Simulation summary

With r²SCAN+rVV10, we obtain for Sr4SeS3 in Cmmm, no. 65 a cell volume of 448.0 Å³ and a number of formula units Z of 2.
Calculations on RhIr2In4Ga in P-4n2, no. 118 with DFT (PBEsol) yield a volume of the unit cell (32 atoms) of 572.8 Å³ and a volume per atom of 17.90 Å³.
With DFT (r2SCAN), we obtain for Co2NiGe2 in Pmma, no. 51 a unit cell volume of 122.7 Å³ and a number of atoms in the cell of 10.
Calculations on TiCrMn in Amm2, no. 38 with DFT (r2SCAN) yield a unit cell volume (Z = 8) of 328.1 Å³.
With PET-MAD-S 1.6 (machine-learned potential), we obtain for In3Ga3As4Sb2 in P3m1 a unit cell volume of 331.9 Å³, a number of atoms in the cell of 12 and a volume per atom of 27.66 Å³.
With r²SCAN+rVV10, we obtain for LiCSO3F3 in P21/c, no. 14 a cell volume (Z = 4) of 461.9 Å³.
With rigid-ion Morse (force field), we obtain for TiO2 in I4/mmm, no. 139 a unit-cell volume (24 atoms) of 580.6 Å³.
Calculations on wurtzite-derived BeSiN2 with HISS yield a volume of the unit cell of 131.0 Å³ and a number of formula units Z of 4.
Calculations on InTaO4 in C2/m with r²SCAN+D3(BJ) yield a unit cell volume of 339.8 Å³ and a number of formula units Z of 4.
Calculations on zircon-type YbAsO4 with DFT (r2SCAN) yield a unit cell volume (24 atoms) of 300.6 Å³.
With DFT (PBEsol), we obtain for Cu3Se2Te in P3m1, no. 156 a cell volume V of 244.1 Å³ and a number of formula units Z of 2.
With PET-OMat-S (machine-learned potential), we obtain for PtCu4 in R-3m, no. 166 a cell volume V (hexagonal axes) of 192.3 Å³ and a number of formula units Z of 3.
Calculations on Li6VO5Cl in F-43m, no. 216 with DFT (r2SCAN) yield a conventional cell volume (Z = 4) of 590.7 Å³.
Calculations on rock salt HfC with r²SCAN+rVV10 yield a cell volume of 99.28 Å³ and a number of formula units Z of 4.
With DFT (PBEsol), we obtain for CsCdSb in P63/mmc, no. 194 a unit cell volume of 235.5 Å³ and a number of formula units Z of 2.
Calculations on Fr3SbTe3 in R3m, no. 160 with r²SCAN+D4 yield a volume of the conventional unit cell (hexagonal axes) of 1032 Å³ and a number of atoms in the cell of 21.
With hybrid DFT (HSE06), we obtain for Ti2RuPtBi2 in I-42d, no. 122 a unit-cell volume of 487.2 Å³, a number of formula units Z of 4 and a volume per atom of 20.30 Å³.
Calculations on Ag3SiTe4 in I-42m, no. 121 with DFT (PBEsol) yield a unit cell volume of 470.9 Å³ and a number of atoms in the cell of 16.
With DFT-LDA, we obtain for Fe in Im-3m, no. 229 a cell volume of 20.80 Å³ and a number of atoms in the cell of 2.
With r²SCAN+rVV10, we obtain for Li3GaP2 in Cmce, no. 64 a conventional cell volume of 780.0 Å³, a number of atoms in the cell of 48 and a volume per atom of 16.25 Å³.
With revPBE+D3, we obtain for B2 TiOs in Pm-3m a volume of the unit cell (Z = 1) of 28.36 Å³.
Calculations on BeCdHgSe3 in Cm, no. 8 with PET-MAD-S 1.6 (machine-learned potential) yield a volume of the conventional unit cell of 294.3 Å³ and a number of atoms in the cell of 12.
With PET-OMat-S (machine-learned potential), we obtain for Ti4CrNi3 in P4/mmm, no. 123 a conventional cell volume of 109.2 Å³ and a number of atoms in the cell of 8.
Calculations on Ta2Te3Se in P-3m1, no. 164 with r²SCAN+D3(BJ) yield a unit cell volume of 313.0 Å³ and a number of formula units Z of 2.
Calculations on NpO2(SO4) in P21/c, no. 14 with r²SCAN+U yield a volume of the conventional unit cell of 493.8 Å³, a number of formula units Z of 4 and a volume per atom of 15.43 Å³.
With DFT (PBEsol), we obtain for MgYPt2 in Fm-3m, no. 225 a unit cell volume (Z = 4) of 292.9 Å³ and a volume per atom of 18.31 Å³.
With PET-MAD-S 1.6 (machine-learned potential), we obtain for LiAg2BiSe4 in I-4 a volume of the conventional unit cell (16 atoms) of 439.9 Å³ and a volume per atom of 27.49 Å³.
With PET-MAD-S 1.6 (machine-learned potential), we obtain for ordered Ge0.25Si0.75 in Fmm2, no. 42 a conventional cell volume (16 atoms) of 350.8 Å³ and a volume per atom of 21.93 Å³.
With vdW-DF-cx, we obtain for Ca2MgTe3 in Cc, no. 9 a unit cell volume of 966.5 Å³ and a number of formula units Z of 4.
Calculations on Ru6In5P in Immm, no. 71 with hybrid DFT (HSE06) yield a cell volume V of 373.2 Å³, a number of atoms in the cell of 24 and a volume per atom of 15.55 Å³.
With hybrid DFT (HSE06), we obtain for BaSrTi2O6 in P4/mmm, no. 123 a unit cell volume (10 atoms) of 121.9 Å³.
Calculations on cubic antiperovskite Sr3SnO with PET-MAD-S 1.6 (machine-learned potential) yield a cell volume V of 136.9 Å³ and a number of atoms in the cell of 5.